We ran r2SCAN+U on CeCoO3 (Cmcm) and found that its Néel transition temperature is 12 K, its magnetic ordering temperature in the mean-field approximation is 17 K and its width of the magnon spectrum is 4.2 meV.
When Ag2FeGeS4 (I-42m) is calculated with r2SCAN, the Néel transition temperature is 13 K, the magnetic ordering temperature in the mean-field approximation is 30 K and the Θ_CW is -55 K.
When C8H9F8N4NiP (C2/c) is calculated with r2SCAN+rVV10, the Néel transition temperature is 9.9 K, the magnetic ordering temperature in the mean-field approximation is 14 K, the Θ_CW is -14 K, the width of the magnon spectrum is 3.7 meV, the maximum magnon propagation speed is 2.5 km s⁻¹ and the lowest magnon propagation speed is 1.4 km s⁻¹.
We ran r2SCAN on Fe2CrSe4 (P-1) and found that its Néel transition temperature is 287 K, its magnetic ordering temperature in the mean-field approximation is 533 K and its Θ_CW is -345 K.
When KNa3TcO5 (C2/m) is calculated with r2SCAN, the Néel transition temperature is 10 K, the magnetic ordering temperature in the mean-field approximation is 17 K, the Θ_CW is -16 K, the width of the magnon spectrum is 8.9 meV, the maximum magnon propagation speed is 5.7 km s⁻¹ and the lowest magnon propagation speed is 1.1 km s⁻¹.
When Na2TcF7 (C2/c) is calculated with r2SCAN, the Néel transition temperature is 3.4 K, the magnetic ordering temperature in the mean-field approximation is 5.2 K, the Θ_CW is -5.4 K, the width of the magnon spectrum is 1.4 meV, the maximum magnon propagation speed is 0.72 km s⁻¹ and the lowest magnon propagation speed is 0.36 km s⁻¹.
We ran r2SCAN+U on Pb2NiWO6 (Fm-3m) and found that its Néel transition temperature is 36 K, its magnetic ordering temperature in the mean-field approximation is 49 K, its Θ_CW is -54 K, its width of the magnon spectrum is 13 meV and its maximum magnon propagation speed is 9.2 km s⁻¹. As measured, Pb2NiWO6 (perovskite) has a Néel temperature of 56 K.
We ran r2SCAN on MnGa2S4 (P-42m) and found that its Néel transition temperature is 31 K, its magnetic ordering temperature in the mean-field approximation is 38 K, its Θ_CW is -65 K, its width of the magnon spectrum is 4.7 meV, its maximum magnon propagation speed is 3.4 km s⁻¹ and its lowest magnon propagation speed is 2.6 km s⁻¹. When MnGa2S4 (alpha, monoclinic, C2/c) is measured, the Néel temperature is 23.5 K and the Curie-Weiss temperature is -50 K.
We ran r2SCAN on Ca2Fe2O5 (Pbam) and found that its Néel transition temperature is 812 K, its magnetic ordering temperature in the mean-field approximation is 1190 K, its Θ_CW is -1130 K, its width of the magnon spectrum is 136 meV and its maximum magnon propagation speed is 46 km s⁻¹. In experiments on Ca2Fe2O5 (Pnma), the Curie-Weiss temperature is -615 K. In experiments on Ca2Fe2O5 (orthorhombic, Pnma), the Néel temperature is 730 K.
When Y7MnCl12 (R-3) is calculated with r2SCAN+rVV10, the Néel transition temperature is 17 K, the magnetic ordering temperature in the mean-field approximation is 24 K, the Θ_CW is -24 K and the width of the magnon spectrum is 6.1 meV.
When LaFe2Ga2C (P4/mmm) is calculated with r2SCAN, the Néel transition temperature is 542 K, the magnetic ordering temperature in the mean-field approximation is 845 K, the Θ_CW is 612 K, the width of the magnon spectrum is 446 meV and the maximum magnon propagation speed is 27 km s⁻¹.
We ran r2SCAN on Ca2MnFeO5 (Pnma) and found that its Néel transition temperature is 429 K, its magnetic ordering temperature in the mean-field approximation is 782 K, its Θ_CW is -768 K, its width of the magnon spectrum is 106 meV, its maximum magnon propagation speed is 38 km s⁻¹ and its lowest magnon propagation speed is 16 km s⁻¹. Measurements on it find a Néel temperature of 407 K (brownmillerite).
We ran r2SCAN+U+rVV10 on alpha-MoCl3 and found that its Néel transition temperature is 46 K, its magnetic ordering temperature in the mean-field approximation is 105 K and its Θ_CW is -103 K.
We ran r2SCAN+U on TaVO4 (Cmmm) and found that its Néel transition temperature is 50 K, its magnetic ordering temperature in the mean-field approximation is 76 K, its Θ_CW is 30 K, its width of the magnon spectrum is 32 meV, its maximum magnon propagation speed is 5.9 km s⁻¹ and its lowest magnon propagation speed is 2.0 km s⁻¹.
When LiIrCl6 (C2) is calculated with r2SCAN, the Néel transition temperature is 148 K, the magnetic ordering temperature in the mean-field approximation is 198 K, the Θ_CW is 124 K, the width of the magnon spectrum is 80 meV, the maximum magnon propagation speed is 16 km s⁻¹ and the lowest magnon propagation speed is 9.0 km s⁻¹.
We ran r2SCAN on Sr3Fe2O5 (Cmmm) and found that its Néel transition temperature is 246 K, its magnetic ordering temperature in the mean-field approximation is 497 K, its Θ_CW is -401 K, its width of the magnon spectrum is 69 meV and its maximum magnon propagation speed is 31 km s⁻¹.
We ran r2SCAN on V4ZnC2Sb (P-6m2) and found that its Néel transition temperature is 136 K, its magnetic ordering temperature in the mean-field approximation is 252 K, its width of the magnon spectrum is 324 meV, its maximum magnon propagation speed is 65 km s⁻¹ and its lowest magnon propagation speed is 44 km s⁻¹.
We ran r2SCAN+U on K2Cr3Cl2F6 (P21/c) and found that its Néel transition temperature is 24 K, its magnetic ordering temperature in the mean-field approximation is 53 K, its Θ_CW is -49 K, its width of the magnon spectrum is 9.9 meV, its maximum magnon propagation speed is 3.0 km s⁻¹ and its lowest magnon propagation speed is 0.87 km s⁻¹.
We ran r2SCAN on CsLuMnSe3 (Cmcm) and found that its Néel transition temperature is 117 K, its magnetic ordering temperature in the mean-field approximation is 261 K, its Θ_CW is -324 K, its width of the magnon spectrum is 31 meV and its maximum magnon propagation speed is 19 km s⁻¹.
We ran r2SCAN+U+rVV10 on RbNaFe2I8 (P-3) and found that its Néel transition temperature is 7.9 K, its magnetic ordering temperature in the mean-field approximation is 28 K, its Θ_CW is -85 K, its width of the magnon spectrum is 5.0 meV and its maximum magnon propagation speed is 1.8 km s⁻¹.
We ran r2SCAN on AgCrHfS4 (Cm) and found that its Néel transition temperature is 38 K, its magnetic ordering temperature in the mean-field approximation is 101 K, its Θ_CW is 46 K, its width of the magnon spectrum is 34 meV and its maximum magnon propagation speed is 4.4 km s⁻¹.
We ran r2SCAN on Sr4CrMoO8 (C2/m) and found that its Néel transition temperature is 126 K, its magnetic ordering temperature in the mean-field approximation is 292 K, its Θ_CW is -179 K, its width of the magnon spectrum is 127 meV and its maximum magnon propagation speed is 37 km s⁻¹.
When AlCrIrO6 (P4_2nm) is calculated with r2SCAN, the Néel transition temperature is 223 K, the magnetic ordering temperature in the mean-field approximation is 295 K, the Θ_CW is -275 K, the width of the magnon spectrum is 167 meV and the maximum magnon propagation speed is 34 km s⁻¹.
We ran r2SCAN on Sc3MgFe (Pmma) and found that its Néel transition temperature is 474 K, its magnetic ordering temperature in the mean-field approximation is 826 K, its Θ_CW is 494 K, its width of the magnon spectrum is 314 meV and its maximum magnon propagation speed is 45 km s⁻¹.